[r2SCAN] monoclinic potassium chlorostannate [P21/c, monoclinic]: unit-cell volume = 509.5 Å³, number of formula units Z = 2, volume per atom = 28.31 Å³